Sb16Se21S3 in P-1, Se vacancy, site 2i at 0.39 0.7 0.71 | HSE (remark: further charges may be stable) | E(2+/0) - E_VBM 0.91 eV | E_CBM - E(2+/0) 0.56 eV
antiperovskite Sr3SnO in Pm-3m, Nd on Sr's site | HSE (remark: 4f levels left out) | E(+/0) - E_VBM 0.16 eV | E_CBM - E(+/0) 0.00 eV
Cd2P6O17 in P21/c, O vacancy, site 2a at 0 0 0 | DD-RSH-CAM (remark: further charges may be stable; By its imaginary polar vibration the perfect crystal would distort at 0 K, and these numbers are for the undistorted form) | E(2+/0) - E_VBM 5.07 eV | E_CBM - E(2+/0) 4.50 eV
alpha-quartz O₂Si in P3₂21, No. 154, interstitial H neighboring a B-for-Si substitution (Hᵢ–B_Si) | PBE0 | E(+/0) - E_VBM 0.50 eV
beta-Si3N4 in P63/m, C on Si's site next to P on Si's site | PBE0 | E(+/0) - E_VBM 3.44 eV | E(0/-) - E_VBM 4.21 eV | E(-/3-) - E_VBM 4.96 eV
Bi₂Ge₃O₉ in P6₃/m, No. 176, interstitial H (Hᵢ) | r2SCAN with HSE06 band edges | E(+/-) - E_VBM 3.29 eV | E_CBM - E(+/-) 1.24 eV
Cd₂H₂O₆S in C2/c, No. 15, O vacancy (V_O), site 8f at 0.18 0.13 0.8 | r2SCAN with HSE06 band edges (remark: further charges may be stable) | E(2+/0) - E_VBM 2.15 eV | E_CBM - E(2+/0) 2.42 eV
B₄O₇Pb in Pmn2₁, No. 31, Pb interstitial (Pbᵢ) | HSE (remark: further charges may be stable) | E(4+/2+) - E_VBM 0.92 eV | E_CBM - E(4+/2+) 4.70 eV | E(2+/+) - E_VBM 3.53 eV | E_CBM - E(2+/+) 2.10 eV | E(+/0) - E_VBM 3.88 eV | E_CBM - E(+/0) 1.75 eV
CaCdSe₄Sn₂ in P2/m, No. 10, Se vacancy (V_Se), site 2m at 0.26 0 0.76 | HSE | E(2+/+) - E_VBM 0.27 eV | E_CBM - E(2+/+) 0.00 eV | E(+/0) - E_VBM 0.27 eV | E_CBM - E(+/0) 0.00 eV
Ruddlesden-Popper O₄SnSr₂ in I4/mmm, No. 139, antisite Sn on the Sr sublattice (Sn_Sr) | r2SCAN with HSE06 band edges (remark: further charges may be stable) | E(2+/0) - E_VBM 2.24 eV | E_CBM - E(2+/0) 2.27 eV
Cu₃Se₄V in P4̄3m, No. 215, vanadium vacancy (Vac_V) | HSE (remark: further charges may be stable) | E(0/-) - E_VBM 0.50 eV | E_CBM - E(0/-) 1.23 eV | E(-/2-) - E_VBM 1.02 eV | E_CBM - E(-/2-) 0.71 eV | E(2-/3-) - E_VBM 1.62 eV | E_CBM - E(2-/3-) 0.11 eV
monoclinic AlNbO₄ in C2/m, No. 12, antisite Nb on the Al sublattice (Nb_Al) | HSE | E(2+/+) - E_VBM 3.38 eV | E_CBM - E(2+/+) 1.29 eV | E(+/0) - E_VBM 3.63 eV | E_CBM - E(+/0) 1.04 eV | E(0/-) - E_VBM 4.01 eV | E_CBM - E(0/-) 0.66 eV
cubic O₃Sc₂ in Ia3̄, No. 206, Sc vacancy neighboring an Al-for-Sc substitution (V_Sc–Al_Sc) | r²SCAN (remark: the host may rearrange around Al_Sc–v_Sc(+2); the host may rearrange around Al_Sc–v_Sc(+1)) | E(2+/+) - E_VBM 0.07 eV
Ga₂S₃ in Imm2, No. 44, F-for-S substitution (F_S), site 2a at 0 0 0.24 | r2SCAN with HSE06 band edges | E(+/0) - E_VBM 1.58 eV | E_CBM - E(+/0) 1.00 eV | E(0/-) - E_VBM 1.58 eV | E_CBM - E(0/-) 1.00 eV | E(-/3-) - E_VBM 2.51 eV | E_CBM - E(-/3-) 0.08 eV
SrWON2 in P1, W vacancy, site 1a at 0.64 0.62 0.11 | DD-RSH-CAM (remark: further charges may be stable) | E(2+/2-) - E_VBM 1.47 eV | E_CBM - E(2+/2-) 0.05 eV
As₂LaO₂YZn₂ in P4mm, No. 99, As vacancy (V_As), site 1a at 0 0 0.46 | r2SCAN with HSE06 band edges | E(2-/3-) - E_VBM 1.35 eV | E_CBM - E(2-/3-) 0.23 eV